According to r2SCAN, LaZrPb (P4/nmm) has a cell volume V (Z = 2) of 180.1 Å³.
According to PBE, InGaAl5As7 (Cm) has a unit-cell volume of 681.4 Å³, a number of formula units Z of 2 and a volume per atom of 24.34 Å³.
According to optB88-vdW, TiMoVCrC2 (P4mm) has a cell volume V (6 atoms) of 67.39 Å³ and a volume per atom of 11.23 Å³.
According to MACE-MPA-0 (machine-learned potential), La2ScInO6 (P21/c) has a unit cell volume (Z = 2) of 279.2 Å³.
At the r2SCAN level, Ta3Si (P42/n) shows a volume of the conventional unit cell of 537.0 Å³, a number of atoms in the cell of 32 and a volume per atom of 16.78 Å³.
According to optPBE-vdW, D0c Pt3Al has a volume of the unit cell (16 atoms) of 245.1 Å³.
According to SCAN+rVV10, Co3Cu (P63/mmc) has a unit cell volume of 85.73 Å³ and a number of formula units Z of 2.
At the r2SCAN level, Rh3Ge (Pm-3m) shows a volume of the conventional unit cell (4 atoms) of 55.36 Å³ and a volume per atom of 13.84 Å³.
At the PBEsol level, SiGe3C4 (Cm) shows a cell volume of 367.4 Å³ and a number of atoms in the cell of 32.
At the PET-MAD-S 1.6 (machine-learned potential) level, YGa3N4 (Pmmm) shows a unit cell volume of 86.54 Å³ and a number of formula units Z of 1.
According to r2SCAN, Fe2Rh3Cu (P-3m1) has a unit cell volume (Z = 2) of 157.9 Å³.
According to r2SCAN+rVV10, BiGaO3 (P4mm) has a conventional cell volume of 63.15 Å³ and a number of atoms in the cell of 5.
At the r2SCAN level, yttria (Y2O3) (Pbcn) shows a cell volume V of 282.0 Å³, a number of atoms in the cell of 20 and a volume per atom of 14.10 Å³.
At the PET-OMat-S (machine-learned potential) level, V3Mo3Au2 (R32) shows a unit cell volume (hexagonal axes) of 365.7 Å³, a number of atoms in the cell of 24 and a volume per atom of 15.24 Å³.
At the r2SCAN level, Ba3Nb4O12 (I4/mmm) shows a conventional cell volume (Z = 2) of 531.2 Å³.
At the r2SCAN level, delta-tantalum nitride shows a conventional cell volume of 84.96 Å³, a number of atoms in the cell of 8 and a volume per atom of 10.62 Å³.
At the PBEsol level, HfZr2TiN2 (Pm) shows a conventional cell volume of 87.83 Å³, a number of atoms in the cell of 6 and a volume per atom of 14.64 Å³.
According to PET-OMAD-S (machine-learned potential), RbBC7 (Amm2) has a unit cell volume (18 atoms) of 247.2 Å³ and a volume per atom of 13.74 Å³.
At the SevenNet-l3i5+D3(BJ) (machine-learned potential) level, antimony sulfide (Sb2S3) (R-3m) shows a unit cell volume (hexagonal axes, 15 atoms) of 345.6 Å³.
According to r2SCAN, Cd2SnGeAs4 (C2) has a unit cell volume of 429.6 Å³, a number of formula units Z of 2 and a volume per atom of 26.85 Å³.
According to r2SCAN+rVV10, K2HgGeBr6 (R3) has a unit cell volume (hexagonal axes, Z = 3) of 952.8 Å³.
At the EAM (force field) level, TaMo2 (P4/nmm) shows a conventional cell volume (6 atoms) of 97.75 Å³.
At the MACE-MPA-0 (machine-learned potential) level, Au2AgSn (P4/mmm) shows a unit cell volume of 79.78 Å³, a number of atoms in the cell of 4 and a volume per atom of 19.95 Å³.
At the r2SCAN level, WMoO6 (Fm-3m) shows a cell volume V of 439.2 Å³ and a number of formula units Z of 4.
According to PBE, rhombohedral AlLaO3 (R-3c) has a unit cell volume (hexagonal axes) of 336.3 Å³, a number of atoms in the cell of 30 and a volume per atom of 11.21 Å³.
At the LDA level, TaRhCo2 (P4/mmm) shows a unit-cell volume (Z = 1) of 48.97 Å³.
At the SevenNet-0 (machine-learned potential) level, CrRu2MgZn (Pmmn) shows a cell volume V of 279.5 Å³, a number of atoms in the cell of 20 and a volume per atom of 13.97 Å³.
At the r2SCAN level, Ti5NbIn2 (I4/mmm) shows a cell volume V of 293.6 Å³, a number of formula units Z of 2 and a volume per atom of 18.35 Å³.
According to r2SCAN+U, Ce2I3Cl3 (P-6) has a unit cell volume of 257.1 Å³, a number of formula units Z of 1 and a volume per atom of 32.14 Å³.
At the PBEsol level, Nb4Pd8TlInGa2 (Fmmm) shows a cell volume of 1017 Å³, a number of atoms in the cell of 64 and a volume per atom of 15.88 Å³.
According to PBEsol, Ba2Au (P-3m1) has a volume of the unit cell of 141.2 Å³ and a number of atoms in the cell of 3.
According to r2SCAN+rVV10, MoBr3 (Pmmn) has a volume of the unit cell of 453.9 Å³ and a number of formula units Z of 4.